When BiScS3 in R3c is calculated with r2SCAN+rVV10 (remark: with spin-orbit coupling), the energy above competing phases is 48 meV/atom.
When amorphous Ti1O1.71N0.19 on GaN is calculated with r2SCAN with hybrid band edges (remark: a learned potential made the glass), the hole barrier is 0.358 eV.